Computed values

According to r²SCAN, tetragonal ErIrSi3 in I4mm, tetragonal (uniaxially strained by -1.6% along [001]) has a volume of 17 Å³/atom.